At the DFT-r2SCAN level, trigonal Ag2Al2CaMg (P-3m1, trigonal) shows a bulk modulus B0 of 58 GPa.
According to DFT-r2SCAN, cubic TiW7 (Im-3m, cubic) has a bulk modulus B0 of 294 GPa.
According to DFT-r2SCAN, rhombohedral Ir2NiSc4Zn (R-3m, rhombohedral) has a bulk modulus B0 of 137 GPa.
At the r2SCAN+rVV10 level, orthorhombic CrGaTe3 (Pnma, orthorhombic) shows a bulk modulus B0 of 28 GPa.
At the r2SCAN+rVV10 level, triclinic AgCl6Cu2 (P-1, triclinic) shows a bulk modulus B0 of 24 GPa.
According to DFT-r2SCAN, orthorhombic AlPd3Pt2 (Cmmm, orthorhombic) has a bulk modulus B0 of 212 GPa.
According to DFT-r2SCAN, Sc5Al2Sb (I4/mcm) has a bulk modulus B0 of 73 GPa.
At the DFT-r2SCAN level, Nb3Mo2Fe (Cmmm) shows a bulk modulus B0 of 199 GPa.
According to r2SCAN+rVV10, orthorhombic Cs2Te3 (Cmc2_1, orthorhombic) has a bulk modulus B0 of 14 GPa.
According to r2SCAN+U, tetragonal CrMnNbO6 (P4_2nm, tetragonal) has a bulk modulus B0 of 231 GPa.
At the DFT-r2SCAN level, tetragonal N8Sc3Ti4W (I4/mmm, tetragonal) shows a bulk modulus B0 of 274 GPa.
According to DFT-r2SCAN, LaTi2Co2 (I4/mmm) has a bulk modulus B0 of 110 GPa.
According to DFT-r2SCAN, Cs2KAsF6 (Fm-3m) has a bulk modulus B0 of 37 GPa.
According to DFT-r2SCAN, tetragonal SSc2Si2SrY2 (P4/nmm, tetragonal) has a bulk modulus B0 of 68 GPa.
At the DFT-r2SCAN level, hexagonal Ge3Lu3Y2 (P6_3/mcm, hexagonal) shows a bulk modulus B0 of 78 GPa.
At the r2SCAN+D4 level, rhombohedral S2TeY4 (R-3m, rhombohedral) shows a bulk modulus B0 of 73 GPa.
According to DFT-r2SCAN, trigonal MgO6TeV (P-31c, trigonal) has a bulk modulus B0 of 128 GPa.
According to DFT-r2SCAN, cubic Co2FeNi (Fm-3m, cubic) has a bulk modulus B0 of 203 GPa.
At the PET-MAD-S 1.6+D3(BJ) (machine-learned potential) level, rhombohedral Cd4HgSe2Te3 (R3m, rhombohedral) shows a bulk modulus B0 of 43 GPa.
According to DFT-r2SCAN, hexagonal La2PdSi3 (P6/mmm, hexagonal) has a bulk modulus B0 of 96 GPa.
At the DFT-r2SCAN level, trigonal Ba3Ge2Sn4 (P-3m1, trigonal) shows a bulk modulus B0 of 40 GPa.
At the DFT-r2SCAN level, orthorhombic CaCuLi3N2 (Imma, orthorhombic) shows a bulk modulus B0 of 74 GPa.
According to DFT-r2SCAN, orthorhombic Ba3GaGe2In (Imm2, orthorhombic) has a bulk modulus B0 of 35 GPa.
At the DFT-r2SCAN level, TaV6W5 (Immm) shows a bulk modulus B0 of 247 GPa.